Calculated properties

When SrSnNbN3 in Pcca is calculated with DFT (r2SCAN), the volume is 16.4 Å³/atom.